First-principles data

1. red bronze KMo3O9: rev-vdW-DF2 total magnetic moment 0.00 μB per formula unit
2. Fe3CoMnNi (P4mm): GGA-PBEsol (remark: another spin order may be lower) total magnetic moment 10.72 μB per formula unit
3. hexagonal Hg3P2S12W7 (No. 174): HSE total magnetic moment 0.00 μB per formula unit
4. BaFeTeO6 (P312): HISS (remark: doubtful: the run may have ended in a false, metastable or unconverged electronic or spin state) total magnetic moment 2.00 μB per formula unit
5. rhombohedral MoS6TaV2 (No. 146): GGA-PBEsol (remark: not the ground state) total magnetic moment 3.05 μB per formula unit
6. orthorhombic B2Ni2Tc (No. 59): r²SCAN total magnetic moment 0.00 μB per formula unit
7. orthorhombic Ba3O11Zr4 (No. 65): r²SCAN total magnetic moment 0.00 μB per formula unit
8. tetragonal CoGa4Mn3 (No. 123): rSCAN (remark: another spin order may be lower) total magnetic moment 7.77 μB per formula unit
9. double perovskite MoO6Sr2Zn (No. 87): r²SCAN total magnetic moment 0.00 μB per formula unit
10. cubic CaLiP7 (No. 198): r2SCANh total magnetic moment 0.00 μB per formula unit
11. cubic Ba2InO6Pu (No. 225): r²SCAN total magnetic moment 0.00 μB per formula unit
12. CeMnFeGe2 (I-4m2): r2SCAN+SOC (remark: another spin order may be lower) total magnetic moment 5.25 μB per formula unit
13. CdV2O6 (Pbcn): r²SCAN total magnetic moment 0.00 μB per formula unit
14. NaGaH4 (I41/a): r²SCAN total magnetic moment 0.00 μB per formula unit
15. tetragonal OTeZr (No. 129): r²SCAN total magnetic moment 0.00 μB per formula unit
16. orthorhombic BrIN2Zr2 (No. 40): r2SCAN+rVV10 total magnetic moment 0.00 μB per formula unit
17. orthorhombic MnPd2 (No. 62): r²SCAN (remark: not the ground state) total magnetic moment 4.66 μB per formula unit
18. monoclinic O4Ra2Ti (No. 12): r²SCAN total magnetic moment 0.00 μB per formula unit
19. Gd2O2IBr (P4mm): r2SCAN+rVV10 total magnetic moment 0.00 μB per formula unit
20. Fe3Cu5 (P2/m): GGA-PBEsol (remark: doubtful) total magnetic moment 0.00 μB per formula unit
21. Cs4Li2Sc4S9 (P3m1): r²SCAN total magnetic moment 0.00 μB per formula unit
22. monoclinic Br2NbO (No. 5): r2SCAN+rVV10 total magnetic moment 0.00 μB per formula unit
23. GeMn2Se4 olivine: r²SCAN total magnetic moment 0.00 μB per formula unit
24. cubic Ba2BiIrO6 (No. 225): GGA-PBE total magnetic moment 2.00 μB per formula unit
25. monoclinic Cl4Cs2O2Pu (No. 12): GGA-PBEsol total magnetic moment 2.00 μB per formula unit
26. K2Bi2O5 (Ima2): r2SCAN+rVV10 total magnetic moment 0.00 μB per formula unit
27. hexagonal IrLuSn (No. 189): r²SCAN total magnetic moment 0.00 μB per formula unit
28. orthorhombic Ge2TaTi2 (No. 26): r²SCAN total magnetic moment 0.00 μB per formula unit
29. monoclinic FeMnNiPd (No. 10): optB88-vdW (remark: not the ground state) total magnetic moment 7.20 μB per formula unit
30. cubic BaCa3O12Sc2Ta2 (No. 201): r²SCAN total magnetic moment 0.00 μB per formula unit
31. hexagonal BaPtSb (No. 187): r²SCAN total magnetic moment 0.00 μB per formula unit
32. orthorhombic CuGdRbSe3 (No. 63): r2SCAN+rVV10 total magnetic moment 0.00 μB per formula unit